First-principles data

monoclinic MgNi$_{2}$In$_{2}$ (P2$_{1}$/m) by r2SCAN => E$_{hull}$ 57 meV per atom, cohesive energy E$_{c}$ 3.33 eV per atom, DOS at the Fermi level 0.55 per eV per atom, band value of the electronic specific heat coefficient 6.55 mJ/(mol K²), mass density 7.18 g/cm3
Fe4Ni3Si (Immm) by r2SCAN => E$_{hull}$ 74 meV per atom, cohesive energy E$_{c}$ 4.82 eV per atom, DOS at the Fermi level 0.56 per eV per atom, band value of the electronic specific heat coefficient 10.56 mJ/(mol K²), mass density 7.82 g/cm3
tetragonal La$_{8}$Ir$_{5}$Pt (I$\bar{4}$) by r2SCAN => E$_{hull}$ 0.0 meV per atom, cohesive energy E$_{c}$ 6.03 eV per atom, DOS at the Fermi level 0.50 per eV per atom, band value of the electronic specific heat coefficient 16.5 mJ/(mol K²), mass density 10.26 g/cm3, E$_{form}$ (SOC) -0.796 eV per atom
orthorhombic Ca$_{2}$Cu (Pnma) by r2SCAN+rVV10 => E$_{hull}$ 0.0 meV per atom, cohesive energy E$_{c}$ 2.92 eV per atom, DOS at the Fermi level 0.70 per eV per atom, band value of the electronic specific heat coefficient 4.98 mJ/(mol K²), mass density 2.64 g/cm3
tetragonal Ba$_{2}$RhPd$_{3}$Sn$_{4}$ (P$\bar{4}$m2) by r2SCAN => E$_{hull}$ 13 meV per atom, cohesive energy E$_{c}$ 4.20 eV per atom, DOS at the Fermi level 0.57 per eV per atom, band value of the electronic specific heat coefficient 13.5 mJ/(mol K²), mass density 8.02 g/cm3, E$_{form}$ (SOC) -0.714 eV per atom
orthorhombic Ca$_{4}$Pd$_{3}$Zn (Pmm2) by r2SCAN => E$_{hull}$ 42 meV per atom, cohesive energy E$_{c}$ 3.36 eV per atom, DOS at the Fermi level 0.48 per eV per atom, band value of the electronic specific heat coefficient 8.96 mJ/(mol K²), mass density 4.70 g/cm3
V3MnRu4 (R-3m) by r2SCAN => E$_{hull}$ 0.0 meV per atom, cohesive energy E$_{c}$ 5.64 eV per atom, DOS at the Fermi level 0.56 per eV per atom, band value of the electronic specific heat coefficient 10.64 mJ/(mol K²), mass density 9.47 g/cm3
rhombohedral Cs$_{3}$Be$_{2}$Cl$_{8}$ (R$\bar{3}$m) by r2SCAN+rVV10 => E$_{hull}$ 77 meV per atom, cohesive energy E$_{c}$ 3.49 eV per atom, DOS at the Fermi level 1.02 per eV per atom, band value of the electronic specific heat coefficient 31.2 mJ/(mol K²), mass density 3.06 g/cm3
hexagonal Sr$_{2}$Pd$_{6}$As$_{3}$ (P$\bar{6}$2m) by r2SCAN => E$_{hull}$ 11 meV per atom, cohesive energy E$_{c}$ 4.11 eV per atom, DOS at the Fermi level 0.23 per eV per atom, band value of the electronic specific heat coefficient 5.9 mJ/(mol K²), mass density 8.06 g/cm3
Pd4Ag4Au5 (I4/m) by r2SCAN => E$_{hull}$ 23 meV per atom, cohesive energy E$_{c}$ 3.56 eV per atom, DOS at the Fermi level 0.29 per eV per atom, band value of the electronic specific heat coefficient 9.0 mJ/(mol K²), mass density 14.2 g/cm3, E$_{form}$ (SOC) -0.099 eV per atom
tetragonal Ba$_{2}$Pd$_{3}$AuGa$_{4}$ (P$\bar{4}$m2) by r2SCAN => E$_{hull}$ 56 meV per atom, cohesive energy E$_{c}$ 3.78 eV per atom, DOS at the Fermi level 0.52 per eV per atom, band value of the electronic specific heat coefficient 12.1 mJ/(mol K²), mass density 8.20 g/cm3, E$_{form}$ (SOC) -0.671 eV per atom
Co2NiIrGa4 (R-3m) by r2SCAN => E$_{hull}$ 37 meV per atom, cohesive energy E$_{c}$ 4.38 eV per atom, DOS at the Fermi level 0.23 per eV per atom, band value of the electronic specific heat coefficient 4.40 mJ/(mol K²), mass density 10.71 g/cm3, E$_{form}$ (SOC) -0.301 eV per atom